Calculated properties

When TlAsS$_2$O$_8$ (R$\bar{3}$) is calculated with DFT-r2SCAN, the Tl 6s electron count per atom (filled states) is 2.0, the mean energy of the filled thallium 6s states measured from the valence band edge is -2.44 eV, the Tl 6p electron count per atom (filled states) is 0.4, the mean energy of the filled thallium 6p states measured from the valence band edge is -4.01 eV, the As 4s electron count per atom (filled states) is 1.8 and the mean energy of the filled arsenic 4s states measured from the valence band edge is -8.10 eV.